Ag<sub>3</sub>PSe<sub>4</sub>(010) [Pmn2<sub>1</sub>]/LaOF(101) [P4/nmm] heterojunction / r2SCAN+rVV10 with HSE06 band edges / VBO (Ag<sub>3</sub>PSe<sub>4</sub> relative to LaOF): 1.88 eV / CBO (Ag<sub>3</sub>PSe<sub>4</sub> relative to LaOF): -3.19 eV
ZnInGaO4 (space group R3m), B on Zn's site / HSE06 (remark: further charges may be stable) / transition level ε(0/+1) measured from the VBM: 3.00 eV / transition level ε(0/+1) measured down from the CBM: 0.03 eV
CuHfKSe<sub>2</sub>Te (space group #11) / r2SCAN+rVV10 / main component V<sub>zz</sub> of the EFG tensor at K: -0.78 ×10²¹ V/m² / EFG asymmetry (K): 0.48 / size of the K NMR quadrupolar coupling C<sub>Q</sub>: 1.14 MHz / highest-frequency K NQR line: 0.592 MHz / main component V<sub>zz</sub> of the EFG tensor at Cu: 1.78 ×10²¹ V/m² / EFG asymmetry (Cu): 0.01
full-Heusler MnPd<sub>2</sub>Sn / r²SCAN / formation energy: -0.54 eV/atom
fcc cobalt(111), 6.0 Å film / PBEsol / surface formation energy: 2.53 J m⁻² [experimental value: Co (Fm-3m): mean surface energy 1.95 J/m² (solid-vapour, near melting point)]
P63/mmc MoTe2(0001) on P63mc CdS(10-10) / r2SCAN+rVV10 / W<sub>sep</sub>: 0.28 J m⁻² / shortest distance across the interface: 3.35 Å / interface dipole potential: -0.50 eV
YOF(0001) [R-3m]/CaZnF<sub>4</sub>(112) [I4<sub>1</sub>/a] heterojunction / r2SCAN+rVV10 with HSE06 band edges / VBO (YOF relative to CaZnF<sub>4</sub>): 2.35 eV / CBO (YOF relative to CaZnF<sub>4</sub>): 1.18 eV
La<sub>2</sub>CuAg<sub>2</sub> intermetallic (space group #38) / r²SCAN / La 5d PDOS at E<sub>F</sub> (states/eV/La atom): 1.03 / La 4f PDOS at E<sub>F</sub> (states/eV/La atom): 0.12 / Cu 3d PDOS at E<sub>F</sub> (states/eV/Cu atom): 0.061 / Ag 4d PDOS at E<sub>F</sub> (states/eV/Ag atom): 0.045
Ba5Ti2N6 (space group P-1), electrons / HSE06+SOC / maximum PF/τ at 300 K: 4.6 ×10¹⁰ W/(m K² s) / maximum PF/τ at 600 K: 11 ×10¹⁰ W/(m K² s) / maximum PF/τ at 900 K: 17 ×10¹⁰ W/(m K² s)
cesium protactinium oxide Cs<sub>5</sub>PaO<sub>6</sub> (space group #12) / HSE06 / theoretical direct gap E<sub>g</sub>^dir: 0.68 eV
ordered Ba<sub>0.5</sub>Sr<sub>0.5</sub>TiN<sub>2</sub> (space group #99) / r²SCAN (remark: signs depend on the cell's orientation) / electronic term of the EO tensor element r<sub>33</sub>: -2.29 pm/V / electronic term of the EO tensor element r<sub>13</sub>: -0.41 pm/V / electronic term of the EO tensor element r<sub>51</sub>: -0.48 pm/V
ZnAl2GeAs4 (space group I-42m) / DD-r2SCANH with spin-orbit coupling / offset of the lowest direct gap above the band gap computed with DD-r²SCANH: 0.19 eV
AgO<sub>13</sub>P<sub>4</sub>Ta (space group #19) / r2SCAN shifted to the HSE06 gap / long-wavelength refractive index: 1.70 / ion-clamped dielectric constant: 2.89 / n(589 nm): 1.73 / Δn(λ → ∞): 0.025 / birefringence value (Δn) at λ = 589 nm: 0.028 / Abbe value: 33
beta-strontium hafnium sulfide, missing sulfur atom, site 4c at 0.48 0.25 0.59 / r2SCAN with HSE06 band edges (remark: further charges may be stable) / transition level ε(+1/+2) measured from the VBM: 2.31 eV / transition level ε(+1/+2) measured down from the CBM: 0.02 eV / transition level ε(0/+1) measured from the VBM: 2.32 eV / transition level ε(0/+1) measured down from the CBM: 0.00 eV
Cs2GeCl4 (space group I4/mmm) / r2SCAN+rVV10 / mean Bader charge on cesium atoms: 0.87 e / mean Bader charge on germanium atoms: 1.17 e / mean Bader charge on chlorine atoms: -0.73 e
BeCdSnSiP4 (space group I-4) / PET-OMat-S (machine-learned potential) / formation energy: -0.18 eV/atom